Simulation summary

Cu3TaS2Te2 (Cmm2) was studied in LDA, where its volume of the unit cell (16 atoms) equals 348.9 Å³.

Within r2SCAN, Sc7Sb (Fm-3m) is found to have a volume of the unit cell (32 atoms) of 766.1 Å³.

SrNiBN (P4/nmm, no. 129) was studied in r2SCAN+rVV10, where its volume of the unit cell equals 104.1 Å³ and its number of formula units Z equals 2.

Within PBEsol, Li2Hg3PbBi4 (P4/mmm, no. 123) is found to have a volume of the unit cell (Z = 1) of 260.3 Å³.

Within SevenNet-0 (machine-learned potential), TiSiO4 (P2) is found to have a volume of the unit cell of 305.4 Å³ and a number of atoms in the cell of 18.

InGa (R-3m, no. 166) was studied in PET-OMat-S (machine-learned potential), where its volume of the unit cell (hexagonal axes) equals 141.5 Å³ and its number of formula units Z equals 3.

Bi3O2S2I (P4mm, no. 99) was studied in r2SCAN+D4, where its volume of the unit cell equals 186.3 Å³, its number of atoms in the cell equals 8 and its volume per atom equals 23.29 Å³.

Within r2SCAN, Mo4WAl (C2/m, no. 12) is found to have a volume of the unit cell of 186.1 Å³ and a number of formula units Z of 2.

BaPdBiO6 (P312) was studied in r2SCAN+rVV10, where its volume of the unit cell equals 144.5 Å³, its number of atoms in the cell equals 9 and its volume per atom equals 16.05 Å³.

Within revPBE, monoclinic KYbW2O8 is found to have a volume of the unit cell of 674.4 Å³ and a number of formula units Z of 4.

Sm10CrZn3 (P63/mmc) was studied in PBE, where its volume of the unit cell (Z = 2) equals 789.0 Å³.

KNpIrH6 (P4/nmm) was studied in r2SCAN, where its volume of the unit cell equals 224.8 Å³ and its number of atoms in the cell equals 18.

K3MnN3 (C2/m, no. 12) was studied in r2SCAN, where its volume of the unit cell (Z = 4) equals 494.5 Å³.

Ni2Cu49Ge6 (Cm) was studied in r2SCAN, where its volume of the unit cell equals 1347 Å³, its number of atoms in the cell equals 114 and its volume per atom equals 11.82 Å³.

Within r2SCAN, NaLiH4O2BrI (Pm) is found to have a volume of the unit cell (10 atoms) of 158.3 Å³ and a volume per atom of 15.83 Å³.

Li2NiHfS4 (P2/m, no. 10) was studied in PET-OMat-S (machine-learned potential), where its volume of the unit cell (Z = 1) equals 136.9 Å³.

HfZrTiSnS8 (P2/m, no. 10) was studied in rev-vdW-DF2, where its volume of the unit cell (Z = 1) equals 259.7 Å³.

Ti2FeNiPbSb (R3m) was studied in PBEsol, where its volume of the unit cell (hexagonal axes) equals 311.0 Å³, its number of atoms in the cell equals 18 and its volume per atom equals 17.28 Å³.

Within PET-OMat-S (machine-learned potential), InGaAl4N6 (Cm, no. 8) is found to have a volume of the unit cell (24 atoms) of 279.4 Å³.

TaMoCN (Pmm2, no. 25) was studied in r2SCAN-L, where its volume of the unit cell equals 42.81 Å³, its number of atoms in the cell equals 4 and its volume per atom equals 10.70 Å³.

Within SevenNet-l3i5 (machine-learned potential), Sc5FePd4 (P4/mmm, no. 123) is found to have a volume of the unit cell of 176.1 Å³ and a number of formula units Z of 1.

Within PBEsol, AgSnBi (F-43m, no. 216) is found to have a volume of the unit cell (Z = 4) of 318.6 Å³ and a volume per atom of 26.55 Å³.

Within PBEsol, ordered W0.5Mo0.5N (P3m1, no. 156) is found to have a volume of the unit cell (4 atoms) of 46.22 Å³.

NiCuAl2 (Fm-3m) was studied in r2SCAN, where its volume of the unit cell equals 196.1 Å³ and its number of atoms in the cell equals 16.

La2Si2O7 (C2/m, no. 12) was studied in SevenNet-l3i5+D3(BJ) (machine-learned potential), where its volume of the unit cell (Z = 2) equals 323.8 Å³.

Mn6BGe2 (P-62m, no. 189) was studied in PBEsol, where its volume of the unit cell (9 atoms) equals 99.56 Å³ and its volume per atom equals 11.06 Å³.

Within vdW-DF-C09, NaLi2YSb2 (P-3m1, no. 164) is found to have a volume of the unit cell (Z = 1) of 133.9 Å³ and a volume per atom of 22.32 Å³.

Pd3Bi (I4/mmm, no. 139) was studied in r2SCAN, where its volume of the unit cell equals 138.4 Å³, its number of atoms in the cell equals 8 and its volume per atom equals 17.30 Å³.

Within r2SCAN, FeAu3 (P4/mmm, no. 123) is found to have a volume of the unit cell (Z = 1) of 66.36 Å³.

Within r2SCAN, NbMo3 (P4/mmm, no. 123) is found to have a volume of the unit cell (4 atoms) of 64.80 Å³.

BaPt2InSn (P2_1/m, no. 11) was studied in r2SCAN, where its volume of the unit cell equals 244.0 Å³ and its number of atoms in the cell equals 10.

Within r2SCAN, UPt2In7 (I4/mmm, no. 139) is found to have a volume of the unit cell of 461.0 Å³, a number of atoms in the cell of 20 and a volume per atom of 23.05 Å³.